1. PbTaF7 in C2/c: DFT (r2SCAN) cell volume V (36 atoms) 628.6 Å³, volume per atom 17.46 Å³
2. Cs2PtH6 in Fm-3m: PET-MAD-S 1.6 (machine-learned potential) volume of the conventional unit cell (Z = 4) 735.4 Å³, volume per atom 20.43 Å³
3. RbBe2F5 in C2: PBEsol+D3(BJ) unit cell volume 217.7 Å³, number of atoms in the cell 16
4. Ag2HgGeSeS3 in Cm: DFT (r2SCAN) conventional cell volume (16 atoms) 382.1 Å³
5. TaWC in Cm: DFT (PBEsol) unit cell volume 231.9 Å³, number of atoms in the cell 18
6. anatase TiO2 in I41/amd: DFT (PBE) cell volume 140.6 Å³, number of atoms in the cell 12
7. Cu4TiSe4 in I-42m: DFT (r2SCAN) unit cell volume 354.8 Å³, number of formula units Z 2
8. RuCo2NiRhAl5 in Amm2: MACE-MPA-0 (machine-learned potential) unit cell volume 251.0 Å³, number of atoms in the cell 20
9. SrY2O4 in Pnma: SevenNet-l3i5 (machine-learned potential) conventional cell volume (28 atoms) 421.3 Å³
10. Ca4Mg49Al6 in P321: DFT (r2SCAN) unit cell volume (Z = 1) 1343 Å³
11. Mg3ZnO4 in I-43m: hybrid DFT (HSE06) cell volume V (64 atoms) 601.6 Å³, volume per atom 9.400 Å³
12. delta-TiN: optB88-vdW cell volume (Z = 4) 77.19 Å³